Simulation summary

Crystal, Space group, Theory, Remark, Result
BaBi2Mn2, No. 11, PBEsol, not the ground state, volume of the conventional unit cell (Z = 2) 266.8 Å³
NiPd2Sn, No. 123, r²SCAN, -, volume of the conventional unit cell (4 atoms) 59.80 Å³
CHf4N, No. 119, PET-OMat-S (machine-learned potential), -, volume of the conventional unit cell 194.9 Å³; number of formula units Z 2
B3Be3F4LiO9Sr3, No. 160, r²SCAN, -, "volume of the conventional unit cell (hexagonal axes, 69 atoms) 786.6 Å³"
CaMn3O6, R3, PET-OMat-S (machine-learned potential), -, volume of the conventional unit cell (hexagonal axes) 340.8 Å³; number of atoms in the cell 30
AlCTa2 MAX phase, No. 194, r²SCAN, -, volume of the conventional unit cell (8 atoms) 114.1 Å³
TlBiGe3Te5, R3m, r²SCAN+rVV10, -, "volume of the conventional unit cell (hexagonal axes, Z = 3) 894.6 Å³"
niobium dioxide, No. 225, PET-OMat-S (machine-learned potential), -, volume of the conventional unit cell (12 atoms) 128.2 Å³
Ag2CeK2S4, No. 12, r²SCAN, -, volume of the conventional unit cell 441.6 Å³; number of atoms in the cell 18
MnNb2Ta, No. 71, TM, -, volume of the conventional unit cell (8 atoms) 127.8 Å³
elpasolite Cs2KInF6, Fm-3m, HSE06, -, volume of the conventional unit cell (Z = 4) 818.0 Å³
AuCaCoSi2, No. 119, SevenNet-0 (machine-learned potential), -, volume of the conventional unit cell (Z = 2) 170.3 Å³